Task: estimate the r²SCAN result for PuMo2Si2C (P4/mmm).
Answer: interband contribution to ε2 at 3 eV 15 and interband contribution to ε2 at 5 eV 8.8

Q: What does r²SCAN give for Ba2Mg6In3 (P-62m)?
A: The interband contribution to ε2 at 3 eV is 9.9 and the interband contribution to ε2 at 5 eV is 2.5.

Task: estimate the r2SCAN+rVV10 result for In5Te6 (C2/m).
Answer: interband contribution to ε2 at 3 eV 15 and interband contribution to ε2 at 5 eV 7.9

Q: What does r²SCAN give for LaRh2IrAl4 (R-3m)?
A: The interband contribution to ε2 at 0.5 eV is 42, the interband contribution to ε2 at 0.75 eV is 30, the interband contribution to ε2 at 1 eV is 35, the interband contribution to ε2 at 1.25 eV is 23, the interband contribution to ε2 at 1.5 eV is 15 and the interband contribution to ε2 at 2 eV is 12.

Q: What does r²SCAN give for YPdZnGe2 (I-4m2)?
A: The interband contribution to ε2 at 0.5 eV is 1.4, the interband contribution to ε2 at 0.75 eV is 10, the interband contribution to ε2 at 1 eV is 46, the interband contribution to ε2 at 1.25 eV is 36, the interband contribution to ε2 at 1.5 eV is 28 and the interband contribution to ε2 at 2 eV is 17.

Q: What does r²SCAN give for BaAg6Si2 (P4/mmm)?
A: The interband contribution to ε2 at 0.5 eV is 31, the interband contribution to ε2 at 0.75 eV is 34, the interband contribution to ε2 at 1 eV is 35, the interband contribution to ε2 at 1.25 eV is 25, the interband contribution to ε2 at 1.5 eV is 19 and the interband contribution to ε2 at 2 eV is 14.

Task: estimate the r2SCAN+rVV10 result for LaMg5Sb4 (P-3m1).
Answer: interband contribution to ε2 at 0.5 eV 5.1, interband contribution to ε2 at 0.75 eV 4.9, interband contribution to ε2 at 1 eV 2.2, interband contribution to ε2 at 1.25 eV 3.0, interband contribution to ε2 at 1.5 eV 1.6 and interband contribution to ε2 at 2 eV 3.5

Q: What does r²SCAN give for La3Zn4Ge2 (C2/m)?
A: The interband contribution to ε2 at 0.5 eV is 31, the interband contribution to ε2 at 0.75 eV is 36, the interband contribution to ε2 at 1 eV is 28, the interband contribution to ε2 at 1.25 eV is 23, the interband contribution to ε2 at 1.5 eV is 21 and the interband contribution to ε2 at 2 eV is 19.

Q: What does r²SCAN give for TiZn7 (R-3m)?
A: The interband contribution to ε2 at 3 eV is 31 and the interband contribution to ε2 at 5 eV is 4.4.

Task: estimate the r²SCAN result for LaAuAs (P63/mmc).
Answer: interband contribution to ε2 at 3 eV 15 and interband contribution to ε2 at 5 eV 9.6

Task: estimate the r²SCAN result for Ca2NiZn2 (C2/m).
Answer: interband contribution to ε2 at 0.5 eV 77, interband contribution to ε2 at 0.75 eV 48, interband contribution to ε2 at 1 eV 33, interband contribution to ε2 at 1.25 eV 23, interband contribution to ε2 at 1.5 eV 18 and interband contribution to ε2 at 2 eV 13

Q: What does r²SCAN give for VGaAl (Cmmm)?
A: The interband contribution to ε2 at 0.5 eV is 55, the interband contribution to ε2 at 0.75 eV is 50, the interband contribution to ε2 at 1 eV is 30, the interband contribution to ε2 at 1.25 eV is 22, the interband contribution to ε2 at 1.5 eV is 22 and the interband contribution to ε2 at 2 eV is 22.